Computed values

Calculations on Cs₂CaCl₂I₂ [I4/mmm] with DFT-r2SCAN yield a mean electronic dielectric constant ε∞ of 2.843, an orientationally averaged refractive index in the long-wavelength limit of 1.686 and an optical birefringence (extraordinary minus ordinary) of 0.021.
Calculations on Cs₂Sr₂PBi [P4mm] with DFT-PBEsol (remark: doubtful) yield a mean electronic dielectric constant ε∞ of 6.713 and an orientationally averaged refractive index in the long-wavelength limit of 2.591.
Calculations on Rb₂AgTlI₄ [P2/m] with AK13 yield a mean electronic dielectric constant ε∞ of 3.028 and an orientationally averaged refractive index in the long-wavelength limit of 1.740.
Calculations on Al2Te3 [Cc] with DFT-PBEsol yield a mean electronic dielectric constant ε∞ of 8.775 and an orientationally averaged refractive index in the long-wavelength limit of 2.962.
Calculations on Na2TlCl3 [Immm] with AK13 yield a mean electronic dielectric constant ε∞ of 2.570 and an orientationally averaged refractive index in the long-wavelength limit of 1.603.
Calculations on ordered Cd₀.₈Hg₀.₂S [I4̄] with DFT-PBEsol (remark: doubtful) yield a mean electronic dielectric constant ε∞ of 7.296, a mean κ_lat (T = 300 K) of 3.240 W m⁻¹ K⁻¹, a 300 K lattice thermal conductivity (LTC) transverse to the c axis of 3.389 W m⁻¹ K⁻¹, a lattice thermal conductivity κL along c at room temperature of 2.942 W m⁻¹ K⁻¹, an average κL at room temperature (isotopically pure) of 3.285 W m⁻¹ K⁻¹ and an orientationally averaged refractive index in the long-wavelength limit of 2.701.
With r²SCAN+D3(BJ)-ATM, we obtain for CsIrTe2 [R-3m] (+2.25% uniaxial strain along [0001], other dimensions held) (remark: doubtful) a mean electronic dielectric constant ε∞ of 10.75 and an orientationally averaged refractive index in the long-wavelength limit of 3.278.
With DFT-PBEsol, we obtain for PbZn₃Te₂Se₂ [Cmm2] (remark: doubtful) a mean electronic dielectric constant ε∞ of 10.65 and an orientationally averaged refractive index in the long-wavelength limit of 3.263.